{"compound": "monoclinic NbU3Rb2O12", "space_group": "No. 12", "method": "r²SCAN+U", "Nb 4d orbital occupancy per atom": 2.4, "normalized first moment of the occupied Nb 4d projected density of states about the VBM [eV]": -4.50, "O 2p orbital occupancy per atom": 4.6, "normalized first moment of the occupied O 2p projected density of states about the VBM [eV]": -2.97}
{"compound": "monoclinic FeMgCuLaO6", "space_group": "No. 7", "method": "r2SCAN", "calculated minimum direct band gap [eV]": 0.56}
{"compound": "double perovskite ReLuBa2O6", "method": "r2SCAN", "D(E_F) with spin-orbit interaction [per eV per atom]": 0.37}
{"compound": "tetragonal Hg2SrF8", "space_group": "No. 82", "method": "r2SCAN", "shear elastic modulus [GPa]": 9, "Young's modulus of elasticity [GPa]": 25}
{"compound": "zircon-type ScVO4", "space_group": "I41/amd", "method": "r2SCAN", "maximum phonon wavenumber [cm⁻¹]": 986, "highest zone-centre LO frequency [cm⁻¹]": 975, "arithmetic mean of the phonon frequencies [cm⁻¹]": 400, "Debye temperature from the first moment of the phonon density of states [K]": 768, "width of the largest phonon bandgap [cm⁻¹]": 264, "E_ZPE [meV per atom]": 74.4}
{"compound": "orthorhombic BiLuO3", "space_group": "No. 62", "method": "r2SCAN", "Pugh's ratio B/G": 2.08, "P-wave velocity V_P [km/s]": 4.74, "S-wave velocity V_S [km/s]": 2.57, "mean sound velocity v_m [km/s]": 2.87, "Θ_D [K]": 351, "minimal lattice thermal conductivity (k_min) [W/m-K]": 0.93}
{"compound": "orthorhombic Ti3SrBa2O9", "space_group": "No. 35", "system": "holes", "method": "HSE06+SOC", "Seebeck coefficient S at T = 600 K and doping concentration 1e+18 cm⁻³ [μV K⁻¹]": 715, "Seebeck coefficient S at T = 600 K and doping concentration 1e+19 cm⁻³ [μV K⁻¹]": 517, "Seebeck coefficient S at T = 600 K and doping concentration 1e+20 cm⁻³ [μV K⁻¹]": 320, "Seebeck coefficient S at T = 600 K and doping concentration 1e+21 cm⁻³ [μV K⁻¹]": 140}
{"compound": "tetragonal CuZrGeAs", "space_group": "No. 129", "system": "holes", "method": "r²SCAN+SOC", "remark": "The undoped crystal's own electrons and holes change the coefficient by 10 μV/K or more up to 10²¹ per cm³ at 300 K, up to 10²¹ at 600 K and up to 10²¹ at 900 K, and the second set's often at heavier doping and lower temperature too. Those values, of which some even have their sign reversed, hang on the overlap, and on giving electrons and holes the same relaxation time. r2SCAN can close a real gap", "Seebeck coefficient S at T = 600 K and doping concentration 1e+18 cm⁻³ [μV K⁻¹]": -16, "Seebeck coefficient S at T = 600 K and doping concentration 1e+19 cm⁻³ [μV K⁻¹]": -16, "Seebeck coefficient S at T = 600 K and doping concentration 1e+20 cm⁻³ [μV K⁻¹]": -16, "Seebeck coefficient S at T = 600 K and doping concentration 1e+21 cm⁻³ [μV K⁻¹]": 3}